compound & space group & functional & result \\
\hline
CaMg6NiO8 & P4/mmm & HSE06 & maximum absolute local magnetic moment on Ni (atomic-sphere integration) 1.67 μB \\
V2MoF8 & C2/m & HSE06 & maximum absolute local magnetic moment on V (atomic-sphere integration) 1.85 μB; maximum absolute local magnetic moment on Mo (atomic-sphere integration) 1.73 μB \\
CaFe2Si4O12 & C2 & HSE06 & maximum absolute local magnetic moment on Fe (atomic-sphere integration) 4.09 μB; maximum absolute local magnetic moment on O (atomic-sphere integration) 0.12 μB \\
AgPd(BF4)2 & C2/m & HSE06 & maximum absolute local magnetic moment on Pd (atomic-sphere integration) 0.80 μB \\
Ta2WO6 & P42/mnm & HSE06 & maximum absolute local magnetic moment on W (atomic-sphere integration) 0.98 μB \\
Ba2CaCuFe2F14 & C2/c & HSE06 & maximum absolute local magnetic moment on Fe (atomic-sphere integration) 4.09 μB; maximum absolute local magnetic moment on Cu (atomic-sphere integration) 0.81 μB; maximum absolute local magnetic moment on F (atomic-sphere integration) 0.11 μB \\
Li2PaMoO6 & P-1 & HSE06 & maximum absolute local magnetic moment on Mo (atomic-sphere integration) 0.50 μB \\
SrPa4O10 & I4/mmm & HSE06 & maximum absolute local magnetic moment on Pa (atomic-sphere integration) 0.66 μB \\